DFT results

SnGa4O7 (Pmn21, no. 31), Ga_{i} defect; r²SCAN with HSE06 band edges (remark: further charges may be stable); no-phonon line energy for electron trapping by the defect in charge state +3: 2.49 eV; structural relaxation energy after a defect of charge +3 captures an electron: 0.92 eV; average phonon energy for electron capture in charge state +3: 52 meV; S (Huang–Rhys, lower bound) for e⁻ capture at q = +3: 17.5; peak emission energy E_em for electron capture at charge +3 (if radiative): 1.57 eV
HfSiO4 (I41/amd), interstitial As; r²SCAN with HSE06 band edges (remark: further charges may be stable); no-phonon line energy for electron trapping by the defect in charge state +3: 3.94 eV; emission FWHM at 300 K for electron capture in charge state +3: 0.78 eV
arsenopyrite (FeAsS), Br_{S} defect; r²SCAN with HSE06 band edges; ZPL position for hole capture by a center of charge 0: 0.72 eV; Franck–Condon shift for hole capture at charge 0: 0.15 eV; mean phonon energy of the q → q + 1 hole-capture transition with q = 0: 37 meV; lower-bound Huang-Rhys factor for capture of a hole by the defect with charge 0: 4.1; classical activation energy for non-radiative capture of a hole by the defect with charge 0: 0.52 eV; PL band maximum ħω_max for radiative capture of a VBM hole in charge state 0: 0.56 eV
alpha-MoO3, S_{O} defect, 4c (0.23, 0.25, 0.03); HSE06 (remark: further charges may be stable); ZPL position for hole capture by a center of charge +3: 1.81 eV; mean phonon energy of the q → q + 1 hole-capture transition with q = +3: 101 meV
Dy2O3 (Ia-3, no. 206), W_{i} defect; HSE06 (remark: further charges may be stable); ZPL position for hole capture by a center of charge +2: 3.16 eV; Franck–Condon shift for hole capture at charge +2: 0.95 eV; mean phonon energy of the q → q + 1 hole-capture transition with q = +2: 57 meV; lower-bound Huang-Rhys factor for capture of a hole by the defect with charge +2: 16.7; classical activation energy for non-radiative capture of a hole by the defect with charge +2: 1.28 eV; PL band maximum ħω_max for radiative capture of a VBM hole in charge state +2: 2.21 eV
ZnAl2Te4 (I-4), V on Zn's site; r²SCAN+rVV10 with HSE06 band edges (remark: further charges may be stable); no-phonon line energy for electron trapping by the defect in charge state +1: 1.59 eV; structural relaxation energy after a defect of charge +1 captures an electron: 0.25 eV; average phonon energy for electron capture in charge state +1: 23 meV; S (Huang–Rhys, lower bound) for e⁻ capture at q = +1: 10.8; classical electron capture barrier for charge state +1: 1.75 eV; peak emission energy E_em for electron capture at charge +1 (if radiative): 1.33 eV
Zn4P6N12S (I-43m, no. 217), Nd_{Zn} defect; r²SCAN with HSE06 band edges; ZPL position for hole capture by a center of charge 0: 4.63 eV; Franck–Condon shift for hole capture at charge 0: 1.01 eV; mean phonon energy of the q → q + 1 hole-capture transition with q = 0: 50 meV; lower-bound Huang-Rhys factor for capture of a hole by the defect with charge 0: 20.0; classical activation energy for non-radiative capture of a hole by the defect with charge 0: 3.25 eV; PL band maximum ħω_max for radiative capture of a VBM hole in charge state 0: 3.62 eV
rhombohedral LaOF, N_{O} defect; r²SCAN with HSE06 band edges; no-phonon line energy for electron trapping by the defect in charge state 0: 3.71 eV; structural relaxation energy after a defect of charge 0 captures an electron: 1.08 eV; average phonon energy for electron capture in charge state 0: 43 meV; S (Huang–Rhys, lower bound) for e⁻ capture at q = 0: 25.3; classical electron capture barrier for charge state 0: 1.60 eV; peak emission energy E_em for electron capture at charge 0 (if radiative): 2.63 eV
Si2(CN2)N2 (Aea2), Ge on C's site; r²SCAN with HSE06 band edges (remark: further charges may be stable); no-phonon line energy for electron trapping by the defect in charge state 0: 2.98 eV; structural relaxation energy after a defect of charge 0 captures an electron: 1.64 eV; average phonon energy for electron capture in charge state 0: 66 meV; S (Huang–Rhys, lower bound) for e⁻ capture at q = 0: 25.0; classical electron capture barrier for charge state 0: 0.28 eV; peak emission energy E_em for electron capture at charge 0 (if radiative): 1.34 eV
B4 ZnO, Mn_{Zn} defect; r²SCAN with HSE06 band edges; ZPL position for hole capture by a center of charge 0: 1.41 eV; Franck–Condon shift for hole capture at charge 0: 0.61 eV; classical activation energy for non-radiative capture of a hole by the defect with charge 0: 0.27 eV; PL band maximum ħω_max for radiative capture of a VBM hole in charge state 0: 0.81 eV
příbramite (CuSbSe2) (Pnma, no. 62), Cr_{Cu} defect; r²SCAN+rVV10 with HSE06 band edges; ZPL position for hole capture by a center of charge 0: 0.65 eV; Franck–Condon shift for hole capture at charge 0: 0.13 eV; PL band maximum ħω_max for radiative capture of a VBM hole in charge state 0: 0.52 eV; luminescence band width at 300 K for capture of a hole by the defect with charge 0: 0.19 eV
Pt3MgO6 (Cmmm, no. 65), Va_{O} defect, lattice site 8p, (x, y, z) = (0.21, 0.37, 0); r²SCAN with HSE06 band edges; no-phonon line energy for electron trapping by the defect in charge state 0: 0.79 eV; structural relaxation energy after a defect of charge 0 captures an electron: 0.18 eV; average phonon energy for electron capture in charge state 0: 45 meV; S (Huang–Rhys, lower bound) for e⁻ capture at q = 0: 4.1; classical electron capture barrier for charge state 0: 0.51 eV; peak emission energy E_em for electron capture at charge 0 (if radiative): 0.61 eV